Simulation summary

According to r²SCAN with HSE06 band edges, a gallium antisite on the lanthanum site (Ga_{La}) in NaLaGa4S8 (Fddd, No. 70) (8b lattice site, (x, y, z) = (0.12, 0.12, 0.62), growth limit where this defect forms most easily) (remark: further charges may be stable) has a midgap formation energy of 2.40 eV.
At the r²SCAN with HSE06 band edges level, a lithium-for-beryllium substitution (Li_{Be}) in Be2GeSiP4 (I-4, No. 82) (growth environment most conducive to this defect, lattice site 2c (0, 0.5, 0.25)) shows a midgap formation energy of 1.05 eV.
According to r²SCAN with HSE06 band edges, a selenium vacancy (V_{Se}) in Cu2MgSiSe2S2 (Fmm2, No. 42) (Δμ at the growth limit of lowest defect ΔHf) has a midgap formation energy of 2.25 eV.
At the r²SCAN+rVV10 with HSE06 band edges level, O on P's site in GeP2 (Pbam) (site 4h at 0.05 0.9 0.5, in the growth that favours it most) (remark: further charges may be stable) shows a midgap formation energy of 1.95 eV.
According to r²SCAN with HSE06 band edges, hydrogen at an interstitial site (H_{i}) in Ga2SiSe (I-42d, No. 122) (Δμ at the growth limit of lowest defect ΔHf) has a midgap formation energy of 1.63 eV.
At the r²SCAN+rVV10 with HSE06 band edges level, hydrogen at an interstitial site (H_{i}) in CdBeTe2 (I-42d, No. 122) (Δμ at the growth limit of lowest defect ΔHf) shows a midgap formation energy of 1.65 eV.
According to r²SCAN+rVV10 with HSE06 band edges, interstitial H in Bi4In2S9 (P-3c1) (in the growth that favours it most) has a midgap formation energy of 0.82 eV.
At the r²SCAN+rVV10 with HSE06 band edges level, a fluorine-for-selenium substitution (F_{Se}) in MgCdSe2 (P-4m2, No. 115) (Δμ at the growth limit of lowest defect ΔHf) (remark: further charges may be stable) shows a midgap formation energy of 1.17 eV.